[r²SCAN+rVV10] Tl2AgPbBr6 (space group P21/c): mean net atomic charge of Tl from Bader analysis = 0.71 e, mean net atomic charge of Ag from Bader analysis = 0.62 e, mean net atomic charge of Pb from Bader analysis = 1.22 e, mean net atomic charge of Br from Bader analysis = -0.54 e
[r2SCAN] Ni2Ca2Ge (space group Fdd2, no. 43): mean net atomic charge of Ca from Bader analysis = 1.30 e, mean net atomic charge of Ni from Bader analysis = -0.86 e, mean net atomic charge of Ge from Bader analysis = -0.89 e
[r2SCAN] Am2CuRbS4 (space group Cmcm, no. 63): mean net atomic charge of Rb from Bader analysis = 0.82 e, mean net atomic charge of Cu from Bader analysis = 0.51 e, mean net atomic charge of Am from Bader analysis = 1.68 e, mean net atomic charge of S from Bader analysis = -1.17 e
[r2SCAN] AuZrHf (space group I4mm, no. 107): mean net atomic charge of Au from Bader analysis = -1.54 e